formula; space group; functional; remark; result
GaAl2PAs2; Imm2; DFT-PBE; -; "unit cell volume 271.8 Å³; number of formula units Z 2"
indium gallium aluminum phosphide In2Ga3AlP6; Cm; DFT-PBEsol; -; "unit cell volume 523.8 Å³; number of atoms in the cell 24"
tungsten vanadium chromium nitride W3VCrN5; R3m; DFT (r2SCAN); not the ground state; unit cell volume (hexagonal axes, 30 atoms) 290.3 Å³
Cd2MoSiO6; Fm-3m; DFT-PBEsol; -; "unit cell volume 421.9 Å³; number of formula units Z 4"